DFT results

Cu2 Hg1 Se3 Sn1 Te1 [Cm] / r2SCAN+rVV10 / DOS at EF with SOC 0.008 per eV per atom
C12H8N2O4Se [C2/c] / r2SCAN+rVV10 / C 2p orbital occupancy per atom 2.8 / band center ε_2p − E_VBM of occupied C states -5.20 eV / H 1s orbital occupancy per atom 0.7 / band center ε_1s − E_VBM of occupied H states -6.32 eV / O 2p orbital occupancy per atom 4.4 / band center ε_2p − E_VBM of occupied O states -4.05 eV
titanium tin sulfide TiSnS4 [P2/m] / r2SCAN+rVV10 / real part of the dielectric function at 633 nm 10 / imaginary part of the dielectric function at 633 nm 8.6
Ta-Nb-W compound Ta4Nb4W [I4/mmm] / r²SCAN / calculated density 13.32 g/cc / formation energy ΔEcp relative to the most competing phases 3 meV atom⁻¹ / cohesive energy of the solid 7.27 eV per atom / density of states at the Fermi energy 1.13 per eV per atom
W-Mo-Ru-Ir compound WMoRu5Ir [Amm2] / SOGGA11 / average DOS within approximately ±0.4 eV of the Fermi level 0.851 states/eV per atom
Sc-Hf-Ir compound Sc2HfIr9 [P4/mmm] / r²SCAN / abs. cross section per particle volume (small sphere in water, 400–700 nm) 13 μm²/μm³ / abs. cross section per particle volume (small sphere in water, 700–1350 nm) 3.5 μm²/μm³
N3 O11 Rb1 U1 [R-3c] / r²SCAN (remark: without LO-TO splitting) / highest Γ-point phonon frequency 1574 1/cm
Cu1 Hf1 Li1 S4 Zn1 [P222], [010] axis strained uniaxially by +2% / HLE16 / direction-averaged hole mass mh (harmonic mean) 2.728 mₑ
rubidium lithium rhodium fluoride RbLiRhF6 [P312] / GGA-PBEsol / mean atomic volume 16.2 Å³ per atom
Ca-Pt-Zn compound Ca3Pt7Zn2 [R-3m] / r²SCAN / formation energy -0.91 eV per atom
La2 O7 Sb1 Y1 [Imma] / r2SCAN shifted to the HSE06 gap / n (E ∥ a, λ = 589 nm) 1.98 / b-axis refractive index at 589 nm 1.99 / refractive index at 589 nm for light polarized along c 1.99
silver copper fluoride AgCuF4 [P21/c] / r²SCAN / modulus of rigidity 20.6 GPa / Young's modulus E 54.4 GPa / Poisson's coefficient ν 0.32 / calculated density 5.26 g/cc / bulk modulus (K) 39.3 GPa / universal anisotropy index A^U 6.1
Mg-Sc-Au compound MgSc3Au2 [P4/mmm] / HISS / average DOS within approximately ±0.2 eV of the Fermi level 0.513 states/eV per atom
β-AlGaO3/β-AlGa0.5In0.5O3 heterojunction (substrate: β-Ga2O3(010)) / a dielectric-dependent hybrid+SOC (remark: this method failed a lab check: barrier for holes) / ΔEv (β-AlGaO3 relative to β-AlGa0.5In0.5O3) 0.060 eV
Cd1 Cu2 Se2 Sn1 Te2 [Fmm2], holes / r2SCAN+SOC (remark: The undoped crystal's own electrons and holes change the coefficient by 10 μV/K or more up to 10¹⁹ per cm³ at 300 K, up to 10²⁰ at 600 K and up to 10²⁰ at 900 K, and the second set's often at heavier doping and lower temperature too. Those values, of which some even have their sign reversed, hang on the overlap, and on giving electrons and holes the same relaxation time. r2SCAN can close a real gap. HSE06 gives these bands a gap of 0.39 eV) / S (900 K, doping 1e+18 cm⁻³) -31 uV/K / S (900 K, doping 1e+19 cm⁻³) -18 uV/K / S (900 K, doping 1e+20 cm⁻³) 102 uV/K / S (900 K, doping 1e+21 cm⁻³) 127 uV/K
Pa-Hg compound Pa3Hg [P4/mmm] / r²SCAN / unscreened Drude plasma energy 5.49 eV / lowest bare plasma energy over all polarisations 5.11 eV / energy of the lowest-lying plasmon 14.88 eV / quasi-static Q_LSPR (−ε1/ε2) at 633 nm 0.33 / opaque-surface solar absorptance α_sol 28 % / T_vis of a 10 nm film 13 %
O4 P1 Zr1 [Cm] / r²SCAN / bulk modulus K 88 GPa
Mg3TlN [Pm-3m] / r²SCAN / calculated energy band gap 0.00 eV
C14H24N6Rb2 [P-1] / r2SCAN+rVV10 / valence-band density-of-states effective mass 3.8 mₑ / valence band effective density of states Nv at 300 K 1.9e+20 cm⁻³ / VB1–VB2 splitting 2.86 eV
Cs4 Cu1 K1 O2 S1 [P4/mmm] / r2SCAN+rVV10 / average Cs Bader charge 0.75 e / average K Bader charge 0.82 e / average Cu Bader charge 0.35 e / average O Bader charge -1.34 e / average S Bader charge -1.50 e
rubidium lithium gadolinium chloride Rb2LiGdCl6 [Fm-3m] / r2SCAN+rVV10 / band center ε_3p − E_VBM of occupied Cl states -1.16 eV
orthorhombic CaH2, Cu interstitial, optimal growth conditions for forming the defect / r2SCAN with HSE06 band edges / formation energy ΔEf with the Fermi level at the center of the bandgap 1.26 eV
La-Mg-Cu compound LaMg4Cu [P-62m] / r²SCAN / interband ε2 at 3 eV 8.5 / interband ε2 at 5 eV 3.9
tungsten palladium nickel germanide WPdNi2Ge2 [P4mm], applied [110]–[001] shear of +3.38% / r²SCAN / average DOS within approximately ±0.2 eV of the Fermi level 0.750 states/eV per atom / E(ε) − E(0) 2.585 meV atom⁻¹ / stress in shear 1.812 GPa